- CuPt4 [I4/m], +1.6% isotropic strain within the (001) plane: MEAM (force field) E_strain 3.557 meV per atom, mean in-plane stress (negative in compression) 2.385 GPa
- NiS4Zr2 [Cm], -4.5% strain along [010], no Poisson relaxation: PBEsol E_strain 22.75 meV per atom, applied uniaxial stress (σ > 0 for tension) -8.964 GPa